Q: What does r2SCAN with HSE06 band edges give for K_i in KSi2P3 (No. 15)?
A: The donor level (1+/0) above E_v is 1.64 eV and the donor level (1+/0) below E_c is 0.04 eV.

Q: What does r2SCAN give for Zr4CoGa12 (Im-3m)?
A: The modulus of rigidity is 57.4 GPa, the E is 148 GPa, the Poisson coefficient is 0.29, the theoretical density is 7.47 g/cm³, the bulk modulus B is 115 GPa and the elastic anisotropy (universal index) is 0.05.